formula  space group  system  functional  remark  result
Nd₃WO₉B  P6₃, No. 173  at 300 kelvin  r2SCAN meta-GGA  -  a-axis lattice thermal conductivity 2.6 W/m·K; b-direction phonon thermal conductivity kph 2.6 W/m·K; κph ∥ c 2.9 W/m·K
MnCdCsCl₆  C2, No. 5  -  r²SCAN+U+rVV10  -  300 K effective density of valence-band states NV 5.4e+20 cm^-3; spacing between the uppermost valence band and the next one of like spin 0.41 eV; energy offset to the valence-band maximum of the other spin channel 0.47 eV
NdSF  P4/nmm  S vacancy, in the growth that favours it most  r²SCAN with HSE06 band edges  further charges may be stable  charge-state +2 formation energy (EF at the VB maximum) -3.20 eV; charge-state +1 formation energy (EF at the VB maximum) -1.23 eV
ScY₃P₄  Cmmm, No. 65  -  r2SCAN meta-GGA  -  CIELAB lightness 67; CIELAB a* 0.00; CIE b* 1; CIE 1976 a,b chroma 1
NpMg₅N₅  C2/m, No. 12  -  r²SCAN shifted to the HSE06 gap  -  calculated onset energy in excess of the band gap Eg 0.19 eV; direct-transition absorption onset at α = 10 × 10⁴ cm⁻¹ 1.71 eV; direct absorption coefficient at 589 nm 16 per μm; limiting efficiency of a 0.5-micrometre-thick solar cell based on the direct absorption spectrum 27.7 %
Pd₉NiTa₂  P4/mmm, No. 123  -  r2SCAN meta-GGA  -  cell volume per atom 15 A^3/atom
Sn₃PdRh₂Y₃  P-62m, No. 189  -  r2SCAN meta-GGA  -  imaginary dielectric function ε2 (interband only) at 0.5 eV 25; imaginary dielectric function ε2 (interband only) at 0.75 eV 9.4; imaginary dielectric function ε2 (interband only) at 1 eV 19; imaginary dielectric function ε2 (interband only) at 1.25 eV 29; imaginary dielectric function ε2 (interband only) at 1.5 eV 25; imaginary dielectric function ε2 (interband only) at 2 eV 19
Zn₂Ir₂B  P4/mbm, No. 127  neutral vacancy on the Zn sublattice, calculated in a cell of 40 atoms  optB88-vdW  -  D(E) averaged from about 0.4 eV below to about 0.4 eV above EF 0.324 states/eV per atom
Sn₃Ir₂RhY₃  P-62m, No. 189  -  r2SCAN meta-GGA  -  λ at the reflectance dip 650 nm; reflectance at the dip 44 %
boron subphosphide  R-3m, No. 166  Se substituting for P  r²SCAN with HSE06 band edges  further charges may be stable  unpaired-spin count for q = +1 0.00; unpaired-spin count for q = 0 1
IrBa₂SbN  P4/mmm, No. 123  iridium-193 Mössbauer spectra  r²SCAN+rVV10  -  Ir Mössbauer isomer shift with respect to iridium metal 2.05 mm/s
Sr4AsBiO  I4mm  -  MGGAC  -  calculated min. direct gap 1.861 eV
Li₂GeTeO₆  R3, No. 146  -  r2SCAN meta-GGA  -  average QTAIM charge of Li 0.92 e; average QTAIM charge of Ge 2.52 e; average QTAIM charge of Te 3.41 e; average QTAIM charge of O -1.29 e
magnesium hafnate  R-3, No. 148  holes  HSE06 + SOC  -  Seebeck coefficient (1e+18 cm⁻³ doping, 900 K) 901 uV/K; Seebeck coefficient (1e+19 cm⁻³ doping, 900 K) 703 uV/K; Seebeck coefficient (1e+20 cm⁻³ doping, 900 K) 505 uV/K; Seebeck coefficient (1e+21 cm⁻³ doping, 900 K) 306 uV/K
Na₂Ba₃C₄N₈  P2₁/c, No. 14  -  HSE06 hybrid DFT  -  calculated smallest direct band-gap energy Eg,dir 4.57 eV; calculated band-gap energy (incl. SOC) 4.58 eV
SnAg₆Sb  P4/mmm, No. 123  -  DFT-LDA  -  D(E) averaged from about 0.4 eV below to about 0.4 eV above EF 0.279 states/eV per atom